First-principles data

1. Zr5Ge3 in P63/mcm, #193: r2SCAN energy above hull (E_hull) 0.0 meV atom⁻¹, cohesive energy per atom 5.89 eV per atom, DOS at EF 0.42 per eV per atom, bare linear specific-heat coefficient γb 7.84 mJ/(mol K²), mass density 7.04 g/cm³; vs observed: density 7.29 g/cm³ (Mn5Si3 type, x-ray density)
2. Al2NiAg3La2 in P3m1, #156: PBEsol+DMFT electronic specific-heat coefficient γ 16.032 mJ/(mol K²)
3. hafnium trisulphide (HfS3) in P21/m, #11: r2SCAN+rVV10 heat capacity Cv at 50 K 19.6 J/(mol K), heat capacity Cv at 100 K 48.4 J/(mol K), heat capacity Cv at 200 K 78.0 J/(mol K), heat capacity Cv at 298 K 88.4 J/(mol K), heat capacity Cv at 600 K 96.8 J/(mol K), heat capacity Cv at 1000 K 98.8 J/(mol K)
4. aluminum orthophosphate (AlPO4) in Pnma, #62: r2SCAN, harmonic, at constant volume CV(298 K) from r2SCAN harmonic phonons 90.0 J/(mol K); vs observed: AlPO4 (berlinite, P3121): heat capacity 93.2 J/(mol K) (single crystal, 298 K)
5. melt-quenched amorphous Al0.51Si0.39K0.1O1.59: r2SCAN+rVV10 (remark: a learned potential made the glass) phonon entropy at room temperature 1.84 k_B per atom, zero-point vibrational energy 93.8 meV atom⁻¹
6. Mn2TiZr in P4/mmm, #123: r2SCAN energy above hull (E_hull) 66 meV atom⁻¹, cohesive energy per atom 4.27 eV per atom, DOS at EF 1.13 per eV per atom, bare linear specific-heat coefficient γb 10.64 mJ/(mol K²), mass density 6.13 g/cm³
7. Dy5Mn2O12 in C2/m: r2SCAN+U energy above hull (E_hull) 6 meV atom⁻¹, DOS at EF 0.37 per eV per atom, bare linear specific-heat coefficient γb 16.7 mJ/(mol K²), mass density 7.75 g/cm³, total mag. moment w/o 4f contribution 5 μB per formula unit
8. AgTaF6 in P-31c: r2SCAN heat capacity Cv at 50 K 65.6 J/(mol K), heat capacity Cv at 100 K 106.4 J/(mol K), heat capacity Cv at 200 K 148.0 J/(mol K), heat capacity Cv at 298 K 168.8 J/(mol K), heat capacity Cv at 600 K 189.6 J/(mol K), heat capacity Cv at 1000 K 196.0 J/(mol K)
9. Al3AsSb2 in P3m1, #156: PBEsol lowest q = 0 optical phonon frequency ν_opt (minus sign if imaginary) 44.77 cm^-1, average linear CTE at room temperature 3.708 10⁻⁶/K, linear thermal expansivity normal to the c-axis at room temperature 3.920 10⁻⁶/K, CTE ∥ c at room temperature 3.284 10⁻⁶/K, average Grüneisen parameter at room temperature 0.467, Cp (300 K) 135.84 J/(mol K)
10. AlAgHg2Te4 in I-42m, #121: PBEsol lowest q = 0 optical phonon frequency ν_opt (minus sign if imaginary) 25.49 cm^-1, average linear CTE at room temperature 4.973 10⁻⁶/K, average Grüneisen parameter at room temperature 0.548, Cp (300 K) 193.04 J/(mol K), standard entropy at 298.15 K 379.76 J/(mol K)
11. Pt4Ho5 in Pnma, #62: r2SCAN energy above hull (E_hull) 6 meV atom⁻¹, DOS at EF 0.64 per eV per atom, bare linear specific-heat coefficient γb 13.59 mJ/(mol K²), mass density 13.22 g/cm³
12. PtCo2Ir(100) surface in P4/nmm, #129, 5.6 Å film: PBEsol+DMFT electronic specific-heat coefficient γ 57.16 mJ/(mol K²)